First-principles data

Q: What does r²SCAN give for GaAl4As5 (Imm2)?
A: The total magnetization is 0.00 μB per formula unit.

Q: What does r²SCAN give for BaLa2Th(BO3)4 (P-1)?
A: The magnetic moment per formula unit is 0.00 μB.

Task: estimate the r²SCAN result for Hf₄CoPdP₂ (Pm, no. 6).
Answer: net magnetic moment 0.00 μB/formula unit

Q: What does r²SCAN+U+rVV10 give for Bi₂FePdO₆ (Pm, no. 6)?
A: The magnetic moment is 0.00 μB per formula unit.

Q: What does LDA give for MgVS₂ (C2/m, no. 12)?
A: The total magnetization is 0.00 μB per formula unit.

Q: What does r²SCAN+rVV10 give for irarsite (IrAsS) (P2₁3, no. 198)?
A: The net magnetic moment is 0.00 μB/formula unit.

Q: What does r²SCAN give for LaScAl (P4/nmm, no. 129)?
A: The total magnetic moment per formula unit is 0.9 μB.

Q: What does r²SCAN+rVV10 give for GaSBr (Pnma, no. 62)?
A: The total magnetic moment is 0.00 μB/formula unit.

Task: estimate the r²SCAN result for CaSO₃ (P-3, no. 147).
Answer: total magnetic moment 0.00 μB per formula unit

Q: What does rev-vdW-DF2 give for VPt₂Se₆ (P-3m1, no. 164) (remark: another spin order may be lower)?
A: The net moment per formula unit is 1.28 μB.

Task: estimate the r²SCAN result for Ca₂Bi₂(PO₄)₃Cl (P1, no. 1).
Answer: magnetic moment 0.00 μB per formula unit

Q: What does r²SCAN give for NaInSn (P3₁12, no. 151)?
A: The net moment per formula unit is 0.00 μB.

Task: estimate the r²SCAN result for ThN2 (I4/mmm).
Answer: magnetic moment 0.00 μB/formula unit

Q: What does HSE06 give for MgGa3N3 (P3m1)?
A: The total spin moment is 0.00 μB per formula unit.

Task: estimate the r²SCAN+U result for BiNi₂ScO₆ (R3, no. 146).
Answer: total spin moment per formula unit 0.00 μB

Task: estimate the r²SCAN result for CaDyNi₃P₃O (P4/nmm, no. 129) (remark: 4f moments left out).
Answer: total magnetization 0.00 μB per formula unit

Task: estimate the LDA (VWN) result for FeOsRhGe (F-43m) (remark: another spin order may be lower).
Answer: net moment 3.78 μB/formula unit

Q: What does HSE06 give for MnCoSi (Pnma, no. 62)?
A: The total spin moment is 4.10 μB/formula unit.

Q: What does r²SCAN+rVV10 give for Ba₃Al₂Si₂ (Immm, no. 71)?
A: The total magnetization per formula unit is 0.00 μ_B.

Q: What does r²SCAN+rVV10 give for Cs₂GeCl₆ (Fm-3m, no. 225)?
A: The net moment per formula unit is 0.00 μB.

Task: estimate the r²SCAN+U result for Li10Co(AsO4)4 (Pm).
Answer: magnetic moment 0.00 μB/formula unit

Q: What does r²SCAN give for Tm₄Ir₃Pt₉ (Pm-3m, no. 221) (remark: 4f moments left out)?
A: The total magnetic moment is 0.00 μB/formula unit.

Q: What does r²SCAN+rVV10 give for Fe₃PtNi₃ (I4mm, no. 107) (remark: another spin order may be lower)?
A: The total spin moment is 11.47 μB/formula unit.

Q: What does r²SCANh give for wolframite-type GaTaO₄?
A: The magnetic moment per formula unit is 0.00 μB.

Q: What does r²SCAN give for LiSi₂BO₆ (I-4, no. 82)?
A: The total spin moment per formula unit is 0.00 μB.

Task: estimate the r²SCANh result for Cu₂SiTe₃ (Cc, no. 9).
Answer: magnetic moment 0.00 μB per formula unit

Q: What does optB86b-vdW give for L12 Fe₃Ni (Pm-3m, no. 221)?
A: The net magnetic moment is 6.30 μB/formula unit.

Task: estimate the HSE06 result for Y₂Co₅P₂ (P4/mmm, no. 123) (remark: another spin order may be lower).
Answer: magnetic moment 5.43 μB/formula unit

Q: What does LAK give for RuO₂ (P4₂/mnm, no. 136) (remark: in its own antiferromagnetic order)?
A: The total spin moment is 0.00 μB/formula unit.

Q: What does r²SCAN give for TiVCrAl (F-43m)?
A: The total spin moment is 0.00 μB/formula unit.

Q: What does r²SCAN give for CaZnSi (P6₃/mmc, no. 194)?
A: The total magnetization is 0.00 μB per formula unit.

Q: What does HSE06 give for KAgGeF₆ (P321, no. 150)?
A: The total magnetization is 0.00 μB per formula unit.